{"formula": "rhombohedral Ca3As2 (calcium arsenide)", "sg": "No. 167", "xc": "HSE", "computed E_g [eV]": 1.9}
{"formula": "tetragonal Sc2W", "sg": "No. 139", "case": "cell parameters taken from U2W", "xc": "r²SCAN", "computed E_g [eV]": 0.0}
{"formula": "monoclinic AgAuP3", "sg": "No. 12", "xc": "HSE", "computed E_g [eV]": 0.6}
{"formula": "BaSr2Ti3O9", "sg": "P-3m1", "xc": "mBJ", "computed E_g [eV]": 2.8}
{"formula": "TeSe", "sg": "P1", "xc": "HSE", "computed E_g [eV]": 1.0, "experiment": "Se0.5Te0.5 (alloy, P3121): optical gap = 0.75 eV (approximate, nominal composition, optical absorption)"}
{"formula": "monoclinic Bi2AsSe2", "sg": "No. 12", "xc": "HSE06+D3(BJ)", "computed E_g [eV]": 0.4}
{"formula": "monoclinic Au5Si", "sg": "No. 8", "xc": "r²SCAN", "computed E_g [eV]": 0.0}
{"formula": "L21 NbRu2Al", "case": "uniaxially strained by +0.8% along [001]", "xc": "rMS-RPBEl", "computed E_g [eV]": 0.0}
{"formula": "rhombohedral MnFe53", "sg": "No. 155", "xc": "r²SCAN", "computed E_g [eV]": 0.0}
{"formula": "orthorhombic Os2Si3 (osmium sesquisilicide)", "sg": "No. 60", "xc": "HSE", "computed E_g [eV]": 1.4, "experiment": "band gap = 2.3 eV (direct, approximate)"}
{"formula": "Ba3ZnTaNbO9", "sg": "P3m1", "case": "on the lattice of Sr3ZnTaNbO9", "xc": "DD-PBE0", "computed E_g [eV]": 5.0}
{"formula": "orthorhombic perovskite yttrium cobaltite", "xc": "HSE", "computed E_g [eV]": 3.2}
{"formula": "triclinic C14H18N4O2", "sg": "No. 2", "xc": "HSE", "computed E_g [eV]": 2.8}
{"formula": "monoclinic Cs3Rb3Cl2Br4", "sg": "No. 5", "xc": "HSE12", "computed E_g [eV]": 5.9}
{"formula": "NaHTe", "sg": "P21/m", "xc": "HSE", "computed E_g [eV]": 2.9}
{"formula": "triclinic C14H13BrN2OS", "sg": "No. 2", "xc": "r2SCAN+rVV10", "computed E_g [eV]": 2.7}